Calculated properties

HfTi<sub>2</sub>Ni<sub>2</sub>Pd<sub>2</sub>As<sub>4</sub> in No. 6 | r2SCAN meta-GGA | elastic stiffness constant C<sub>11</sub> 198 GPa | elastic stiffness constant C<sub>12</sub> 105 GPa | elastic stiffness constant C<sub>13</sub> 95.5 GPa | elastic stiffness constant C<sub>22</sub> 219 GPa | elastic stiffness constant C<sub>23</sub> 114 GPa | elastic stiffness constant C<sub>33</sub> 257 GPa
NP-LaPtSn(001), PtSn-terminated, with La beneath | r2SCAN meta-GGA | vacuum work function 4.2 eV
Ba3GeO in Imma | r2SCAN+rVV10 | formation energy per atom -1.6 eV per atom
LiB<sub>6</sub>C in No. 38 | r2SCAN meta-GGA | bulk elastic modulus 203 GPa
C<sub>13</sub>H<sub>10</sub>AgF<sub>3</sub>N<sub>4</sub>O<sub>3</sub>S in No. 2 | r2SCAN+rVV10 | EFG tensor eigenvalue V<sub>zz</sub> for Ag -22.7 ×10²¹ V/m² | asymmetry parameter of the electric field gradient at Ag 0.49 | EFG tensor eigenvalue V<sub>zz</sub> for S 2.86 ×10²¹ V/m² | asymmetry parameter of the electric field gradient at S 0.21 | S quadrupolar coupling magnitude 4.79 MHz | highest NQR transition frequency for S 2.42 MHz
tantalum triselenide (TaSe<sub>3</sub>) in No. 11, at 600 K | r2SCAN+rVV10 (remark: metallic, and in good metals electrons carry most of the heat; the lattice part leaves out scattering by electrons, so may be too high) | intragrain lattice thermal conductivity along a for a grain size of 100 nm 0.88 W/(m K) | phonon thermal conductivity in the b direction inside one 100 nm grain 4.5 W/(m K) | κ<sub>L</sub> along c in a single 100 nm grain 0.88 W/(m K)
Sc<sub>2</sub>Cu<sub>3</sub>Au in No. 99 | r2SCAN meta-GGA | bandgap calculated with spin–orbit coupling (SOC) 0.00 eV
YCoAl in Pnma | r2SCAN meta-GGA | d ln M/d ln V 4.93 | bulk modulus of elasticity 82.6 GPa
ScCu2Si2 in I4/mmm, (103) surface | r2SCAN meta-GGA (remark: on (103), next to Sc and Si) | dissociative adsorption barrier of gas-phase N<sub>2</sub> (r2SCAN) 0.92 eV | activation barrier E<sub>a</sub> for N<sub>2</sub>(ads) dissociation calculated with the r2SCAN functional 1.29 eV | N<sub>2</sub> dissociation TS energy (r2SCAN) 0.918 eV
YFe<sub>2</sub>Co in No. 166 | r2SCAN meta-GGA | average volume of yttrium atoms by Bader partitioning 15.0 Å^3 | average volume of iron atoms by Bader partitioning 15.6 Å^3 | average volume of cobalt atoms by Bader partitioning 15.7 Å^3
HfNi<sub>2</sub>P<sub>2</sub> in No. 164 | GGA-PBEsol | elastic constant C<sub>44</sub> 72.67 GPa | polycrystalline Poisson's ratio ν (Hill average) 0.328 | polycrystalline P-wave velocity 5.664 km/s | speed of sound (shear waves, polycrystal) 2.868 km/s | Debye temperature (elastic) 398.6 K
Bi<sub>2</sub>MgHfO<sub>6</sub> in No. 146, p-type carriers | HSE06 + SOC | peak τ-scaled power factor σS²/τ at 300 K 29 ×10¹⁰ W/(m K² s) | peak τ-scaled power factor σS²/τ at 600 K 39 ×10¹⁰ W/(m K² s) | peak τ-scaled power factor σS²/τ at 900 K 39 ×10¹⁰ W/(m K² s)